First-principles data

Within r2SCAN+rVV10, B2 ErSb is found to have a mean Bader effective charge Q_B of Er of 1.52 e and a mean Bader effective charge Q_B of Sb of -1.52 e.
monoclinic Sr₂FeUO₆ (P2₁/c) was studied in r2SCAN+U, where its mean Bader effective charge Q_B of Sr equals 1.63 e, its mean Bader effective charge Q_B of Fe equals 1.50 e, its mean Bader effective charge Q_B of U equals 2.91 e and its mean Bader effective charge Q_B of O equals -1.28 e.
triclinic Pd₁₃Se₂ (P-1) was studied in r2SCAN, where its mean Bader effective charge Q_B of Pd equals 0.00 e and its mean Bader effective charge Q_B of Se equals 0.00 e.
tetragonal Ca₂Ir₅InB₂ (P4/mbm) was studied in r2SCAN, where its mean Bader effective charge Q_B of Ca equals 1.34 e, its mean Bader effective charge Q_B of Ir equals -0.71 e, its mean Bader effective charge Q_B of In equals 0.63 e and its mean Bader effective charge Q_B of B equals 0.13 e.
Within r2SCAN, cubic Ba₄CaSb₃O₁₂ (Im-3m) is found to have a mean Bader effective charge Q_B of Ba of 1.60 e, a mean Bader effective charge Q_B of Ca of 1.57 e, a mean Bader effective charge Q_B of Sb of 2.80 e and a mean Bader effective charge Q_B of O of -1.36 e.
tetragonal RaBe₂As₂ (I4/mmm) was studied in r2SCAN, where its mean Bader effective charge Q_B of Ra equals 1.39 e, its mean Bader effective charge Q_B of Be equals 1.57 e and its mean Bader effective charge Q_B of As equals -2.27 e.
Within r2SCAN+rVV10, ZnTa4Te4Se4 (F-43m) is found to have a mean Bader effective charge Q_B of Zn of 0.51 e, a mean Bader effective charge Q_B of Ta of 1.44 e, a mean Bader effective charge Q_B of Te of -0.69 e and a mean Bader effective charge Q_B of Se of -0.87 e.
tetragonal Tl₂ReOCl₅ (I4mm) was studied in r2SCAN+rVV10, where its mean Bader effective charge Q_B of Tl equals 0.79 e, its mean Bader effective charge Q_B of Re equals 2.09 e, its mean Bader effective charge Q_B of O equals -0.77 e and its mean Bader effective charge Q_B of Cl equals -0.58 e.